Simulation summary

Ni2RhGa3 (space group P4/mmm) was studied in r²SCAN, where its field gradient Vzz (Ni) equals -1.19 ×10²¹ V/m², its field gradient's asymmetry (Ni) equals 0.00, its quadrupole coupling size (Ni) equals 4.66 MHz, its highest NQR line (Ni) equals 2.33 MHz, its field gradient Vzz (Rh) equals 2.69 ×10²¹ V/m² and its field gradient's asymmetry (Rh) equals 0.00. Within r²SCAN, IrNiYSi2 (space group #119) is found to have a field gradient Vzz (Si) of -1.62 ×10²¹ V/m². Within r²SCAN, PtMg2Sr (space group #63) is found to have a field gradient Vzz (Sr) of 6.57 ×10²¹ V/m², a field gradient's asymmetry (Sr) of 0.88, a quadrupole coupling size (Sr) of 48.5 MHz, a highest NQR line (Sr) of 7.55 MHz, a field gradient Vzz (Mg) of 1.41 ×10²¹ V/m² and a field gradient's asymmetry (Mg) of 0.59. Within r²SCAN+rVV10, Al2Ba3Sb4 (space group #62) is found to have a field gradient Vzz (Al) of 0.80 ×10²¹ V/m², a field gradient's asymmetry (Al) of 0.82, a quadrupole coupling size (Al) of 2.82 MHz and a highest NQR line (Al) of 0.768 MHz. Within r²SCAN, YPdP (space group P63/mmc) is found to have a field gradient Vzz (Y) of -0.24 ×10²¹ V/m², a field gradient's asymmetry (Y) of 0.00, a field gradient Vzz (P) of -2.40 ×10²¹ V/m² and a field gradient's asymmetry (P) of 0.00. Within r²SCAN, Al3Zn2Au8 (space group #65) is found to have a field gradient Vzz (Zn) of 3.31 ×10²¹ V/m², a field gradient's asymmetry (Zn) of 0.36, a quadrupole coupling size (Zn) of 9.77 MHz and a highest NQR line (Zn) of 2.86 MHz. AuMnSrP (space group #129) was studied in r²SCAN, where its field gradient Vzz (Sr) equals -5.25 ×10²¹ V/m², its field gradient's asymmetry (Sr) equals 0.00, its quadrupole coupling size (Sr) equals 38.7 MHz, its highest NQR line (Sr) equals 6.46 MHz, its field gradient Vzz (Mn) equals 1.96 ×10²¹ V/m² and its field gradient's asymmetry (Mn) equals 0.00. Within r²SCAN, K2Hf(BO3)2 (space group R-3m) is found to have a field gradient Vzz (K) of 1.72 ×10²¹ V/m², a field gradient's asymmetry (K) of 0.00, a quadrupole coupling size (K) of 2.50 MHz, a highest NQR line (K) of 1.25 MHz, a field gradient Vzz (Hf) of 3.59 ×10²¹ V/m² and a field gradient's asymmetry (Hf) of 0.00. InPd2Ba (space group #59) was studied in r²SCAN, where its field gradient Vzz (Ba) equals -11.3 ×10²¹ V/m², its field gradient's asymmetry (Ba) equals 0.35, its quadrupole coupling size (Ba) equals 64.7 MHz, its highest NQR line (Ba) equals 33.0 MHz, its field gradient Vzz (Pd) equals 9.28 ×10²¹ V/m² and its field gradient's asymmetry (Pd) equals 0.18. Within r²SCAN, Bi2AgNi (space group #164) is found to have a field gradient Vzz (Bi) of 12.2 ×10²¹ V/m², a field gradient's asymmetry (Bi) of 0.00, a quadrupole coupling size (Bi) of 124 MHz and a highest NQR line (Bi) of 20.7 MHz. Within r²SCAN+U, FeRaAtO6 (space group #149) is found to have a field gradient Vzz (O) of 13.3 ×10²¹ V/m², a field gradient's asymmetry (O) of 0.23, a quadrupole coupling size (O) of 8.26 MHz and a highest NQR line (O) of 2.45 MHz. AuCuNi2N (space group #123) was studied in r²SCAN, where its field gradient Vzz (Ni) equals 5.62 ×10²¹ V/m², its field gradient's asymmetry (Ni) equals 0.04, its quadrupole coupling size (Ni) equals 22.0 MHz, its highest NQR line (Ni) equals 11.0 MHz, its field gradient Vzz (Cu) equals 1.97 ×10²¹ V/m² and its field gradient's asymmetry (Cu) equals 0.00. CrNpOSe2 (space group C2/m) was studied in r²SCAN, where its field gradient Vzz (O) equals 3.29 ×10²¹ V/m², its field gradient's asymmetry (O) equals 0.22, its quadrupole coupling size (O) equals 2.03 MHz and its highest NQR line (O) equals 0.604 MHz. RbAcSn2Cl8 (space group P-1) was studied in r²SCAN+rVV10, where its field gradient Vzz (Sn) equals -16.7 ×10²¹ V/m² and its field gradient's asymmetry (Sn) equals 0.02. Ga2Ca2SrSi2 (space group #71) was studied in r²SCAN, where its field gradient Vzz (Sr) equals -3.41 ×10²¹ V/m², its field gradient's asymmetry (Sr) equals 0.36, its quadrupole coupling size (Sr) equals 25.1 MHz, its highest NQR line (Sr) equals 4.15 MHz, its field gradient Vzz (Ca) equals -0.47 ×10²¹ V/m² and its field gradient's asymmetry (Ca) equals 0.70. Within r²SCAN+rVV10, C18H12CrN3O2 (space group #2) is found to have a field gradient Vzz (Cr) of 3.97 ×10²¹ V/m², a field gradient's asymmetry (Cr) of 0.69, a quadrupole coupling size (Cr) of 14.4 MHz and a highest NQR line (Cr) of 7.76 MHz. Within r²SCAN+rVV10, Na4OAt2 (space group #139) is found to have a field gradient Vzz (O) of -0.53 ×10²¹ V/m², a field gradient's asymmetry (O) of 0.00, a quadrupole coupling size (O) of 0.329 MHz, a highest NQR line (O) of 0.099 MHz, a field gradient Vzz (At) of 1.47 ×10²¹ V/m² and a field gradient's asymmetry (At) of 0.00. Ca3MgCu3 (space group Cmcm) was studied in r²SCAN, where its field gradient Vzz (Mg) equals 1.50 ×10²¹ V/m², its field gradient's asymmetry (Mg) equals 0.01, its quadrupole coupling size (Mg) equals 7.23 MHz and its highest NQR line (Mg) equals 2.17 MHz. MnPS3 (space group P-31m) was studied in r²SCAN+rVV10, where its field gradient Vzz (Mn) equals -1.29 ×10²¹ V/m², its field gradient's asymmetry (Mn) equals 0.00, its quadrupole coupling size (Mn) equals 10.3 MHz, its highest NQR line (Mn) equals 3.08 MHz, its field gradient Vzz (P) equals -1.06 ×10²¹ V/m² and its field gradient's asymmetry (P) equals 0.00. Ni4Hf2ScSi4 (space group #71) was studied in r²SCAN, where its field gradient Vzz (Sc) equals 0.64 ×10²¹ V/m², its field gradient's asymmetry (Sc) equals 0.96, its quadrupole coupling size (Sc) equals 3.41 MHz, its highest NQR line (Sc) equals 0.658 MHz, its field gradient Vzz (Hf) equals -11.1 ×10²¹ V/m² and its field gradient's asymmetry (Hf) equals 0.80. SnK5As3 (space group #14) was studied in r²SCAN+rVV10, where its field gradient Vzz (Sn) equals -6.63 ×10²¹ V/m² and its field gradient's asymmetry (Sn) equals 0.81. Within r²SCAN, NbInRa2O6 (space group #225) is found to have a field gradient Vzz (Ra) of 0.00 ×10²¹ V/m², a field gradient Vzz (In) of 0.00 ×10²¹ V/m², a field gradient Vzz (Nb) of 0.00 ×10²¹ V/m², a field gradient Vzz (O) of 4.30 ×10²¹ V/m², a field gradient's asymmetry (O) of 0.00 and a quadrupole coupling size (O) of 2.66 MHz. Co2Gd3Ge3 (space group #63) was studied in r²SCAN, where its field gradient Vzz (Co) equals 4.94 ×10²¹ V/m², its field gradient's asymmetry (Co) equals 0.86, its quadrupole coupling size (Co) equals 50.1 MHz and its highest NQR line (Co) equals 9.90 MHz. RuAlInO6 (space group #163) was studied in r²SCAN, where its field gradient Vzz (In) equals -1.15 ×10²¹ V/m², its field gradient's asymmetry (In) equals 0.00, its quadrupole coupling size (In) equals 21.4 MHz, its highest NQR line (In) equals 3.56 MHz, its field gradient Vzz (Al) equals 0.18 ×10²¹ V/m² and its field gradient's asymmetry (Al) equals 0.00.